Calculated properties

SnLa2CaN (space group P2/m), As_Sn center, 1/6 substitution
functional: r²SCAN
N(E) within ~0.4 eV of EF: 0.494 states/eV per atom

CuScCaSe3 (space group P21/m)
functional: r²SCAN
volume per atom: 22 Å³/atom

IrBiCa2O8 (space group Cmmm)
functional: HSE06
theoretical band gap: 1.2 eV

V3B4 (space group Immm), in the unit cell of Mo3B4
functional: HSE06
remark: without LO-TO splitting
highest optical phonon frequency at Γ: 738 cm-1

Ga3Ca3SbSi2O14 (space group P321)
functional: r²SCAN
conduction-band Fröhlich electron–phonon coupling constant: 3.76
polaron binding energy for electrons: 164 meV
effective mass of the electron polaron: 1.1 m_0
hole Fröhlich parameter αh: 18.8
effective LO phonon energy ħω_LO: 41 meV

CaMg2P2O8 (space group P-3), at a temperature of 600 K
functional: r²SCAN
volumetric heat capacity at constant volume: 2.68 MJ/(m³ K)

MgO (space group Fm-3m), Al on Mg's site
functional: HSE06
total magnetization for charge state q = +1: 0 μB

IrSiS (space group P21/c), conduction electrons
functional: r2SCAN + spin-orbit coupling
remark: The undoped crystal's own electrons and holes change the coefficient by 10 μV/K or more up to 10¹⁸ per cm³ at 900 K, and the second set's often at heavier doping and lower temperature too. Those values hang on the gap, and on giving electrons and holes the same relaxation time. r2SCAN usually makes a gap too narrow. HSE06 gives these bands a gap of 1.75 eV
thermopower S with 1e+18 carriers/cm³ at 900 K: -692 μV K⁻¹
thermopower S with 1e+19 carriers/cm³ at 900 K: -548 μV K⁻¹
thermopower S with 1e+20 carriers/cm³ at 900 K: -351 μV K⁻¹
thermopower S with 1e+21 carriers/cm³ at 900 K: -159 μV K⁻¹

Sn2Zr5Si2 (space group Cmce)
functional: r²SCAN
total DOS at the Fermi energy calculated with SOC: 0.60 per eV per atom

TiMo5Ir2 (space group P-4m2)
functional: r²SCAN
D_calc: 12.36 g/cm³
avg. NN distance rNN: 2.535 Å
lattice constant a: 4.980 Å
unit cell dimension c: 4.940 Å
⟨d⟩ from the Ti site to its 14 NNs: 2.882 Å

scheelite gadolinium vanadate, at a temperature of 300 K
functional: r²SCAN
phonon frequency below which 50% of the heat is carried for a grain size of 100 nm: 84 cm-1
phonon frequency below which 90% of the heat is carried for a grain size of 100 nm: 294 cm-1

KFe(SeO4)2 (space group R-3)
functional: r2SCAN+U
net spin moment: 0.0 μ_B/atom

CuRb3O2F2(001) surface (space group Immm)
functional: r²SCAN
surface energy γ: 0.3 J m⁻²

Cu3Ga4 (space group C2/m)
functional: r²SCAN
ρλ along the worst axis: 11.7 ×10⁻¹⁶ Ω m²

Au2KCsCl8 (space group C2), under +1.5% shear between [010] and [001]
functional: HSE06
theoretical band gap: 3.4 eV

AgYTe2 (space group P-421m)
functional: r2SCAN+rVV10 and r2SCAN
remark: signs depend on the cell's orientation
piezoelectric tensor component e14: -0.09 C/m²
piezoelectric tensor component e36: -0.55 C/m²